Calculated properties

With r²SCAN, we obtain for Li2AuBi (F-43m, cubic) a mean atoms-in-molecules (AIM) charge on Li of 0.88 e, a mean atoms-in-molecules (AIM) charge on Au of -1.16 e and a mean atoms-in-molecules (AIM) charge on Bi of -0.59 e.

Calculations on Zr3NbS8 (R-3m, rhombohedral) with r2SCAN+rVV10 yield a compression modulus of 36 GPa.

With vdW-DF-cx, we obtain for Cd2HgSeTe2 (Imm2, orthorhombic) an atomic volume of 26.1 Å³ per atom.

Calculations on LaBiO2S (P3m1, trigonal) with GGA-PBEsol yield a polarization-averaged long-wavelength refractive index of 2.717 and a Δn (n_e − n_o) of -0.011.

Calculations on Zr4RuRh3 (P4/mmm, tetragonal) with r²SCAN yield a R at λ = 450 nm of 39 %, a R at λ = 550 nm of 40 %, a R at λ = 633 nm of 49 % and a R at λ = 650 nm of 50 %.

With r2SCAN+rVV10, we obtain for Cs6ICl5 (C2/m, monoclinic) a formation energy of -2.20 eV per atom.

With r2SCAN + SOC, we obtain for K2Li2CdF6 (C2/m, monoclinic) a band gap E_g including spin-orbit coupling (r2SCAN) of 5.63 eV.

Calculations on Eu2PdPtGe6 (Amm2) with GGA-PBEsol yield an atomic volume of 19.6 Å³ per atom.

Calculations on Sc3Co4Al (Pmmm) with r²SCAN yield an atomic volume of 14.4 Å³ per atom.

With r2SCAN+rVV10 shifted to the HSE06 gap, we obtain for C9H9NO2 (P-1) an optical absorption edge at 1 μm⁻¹ (direct transitions only) of 4.13 eV, a theoretical absorption threshold measured from the band-gap energy of 0.11 eV, an optical absorption edge at 10 μm⁻¹ (direct transitions only) of 4.40 eV, a direct optical absorption coefficient α at λ = 589 nm of 0.00 per μm and a theoretical maximum power conversion efficiency of a 0.5 μm thick solar cell from direct absorption of 0.0 %.

With r²SCAN, we obtain for Sr3Ca3Pd4 (Amm2) an orbital-resolved DOS at E_F for Sr 4d (eV⁻¹ per Sr atom) of 0.33, an orbital-resolved DOS at E_F for Ca 3d (eV⁻¹ per Ca atom) of 0.18 and an orbital-resolved DOS at E_F for Pd 4d (eV⁻¹ per Pd atom) of 0.054.

With GGA-PBEsol, we obtain for Sc3As2Se (Immm, orthorhombic) an elastic shear modulus of 61 GPa and a modulus of elasticity of 149 GPa.

Calculations on MgLa2FeS6 (R-3, rhombohedral) with BEEF-vdW (remark: doubtful: it includes the strain energy of another functional's geometry) yield a formation energy of -1.41 eV per atom.

Calculations on La2AcS4 (Cmcm, orthorhombic) with GGA-PBEsol yield a density of 5.58 g/cm3, an E_compound − E_competing phases of 58 meV atom⁻¹ and a density of states at the Fermi level of 0.22 per eV per atom.

With r2SCAN+rVV10 shifted to the HSE06 gap, we obtain for YPTeS3 (P-1, triclinic) a refractive index n (λ → ∞) of 2.49, an electronic contribution to the dielectric constant of 6.20, a real refractive index (589 nm) of 2.68, a long-wavelength birefringence of 0.253, a Δn at 589 nm of 0.388 and an optical absorption edge at 1 μm⁻¹ (direct transitions only) of 1.71 eV.

With HSE, we obtain for a nearest-neighbor Al_Si–N_O pair in zircon (ZrSiO4) a metastable ε(+1/0) − E_v of 1.85 eV, a metastable E_c − ε(+1/0) of 4.60 eV, a metastable ε(0/−1) − E_v of 2.04 eV and a metastable E_c − ε(0/−1) of 4.41 eV.